First-principles data

With GGA-PBE, we obtain for zinc-blende FeO [F-43m] (remark: not the ground state) a unit cell volume of 97.98 Å³ and a number of formula units Z of 4.
With r²SCAN, we obtain for Sr5YZn6 [Cmmm] a unit cell volume (24 atoms) of 668.9 Å³ and a volume per atom of 27.87 Å³.
Calculations on VNb₂CN₂ [I4/mmm] with GAM yield a unit cell volume of 127.8 Å³, a number of atoms in the cell of 12 and a volume per atom of 10.65 Å³.
With HSE, we obtain for CaLaRhPt [Amm2] a unit cell volume of 186.9 Å³ and a number of formula units Z of 2.
Calculations on HfNb₂Pd₅Pt₄ [I4/mmm] with r²SCAN yield a unit cell volume of 374.9 Å³ and a number of formula units Z of 2.
Calculations on MoNbSe₄ [Pmma] with HSE06+D3(BJ) yield a unit cell volume of 234.2 Å³ and a number of atoms in the cell of 12.
With r2SCAN+U, we obtain for Be₃AlCrVO₈ [P2₁/m] a unit cell volume (Z = 2) of 236.0 Å³ and a volume per atom of 8.430 Å³.
With r2SCAN+rVV10, we obtain for WO₂F₂ [Cc] a unit cell volume (Z = 4) of 247.8 Å³.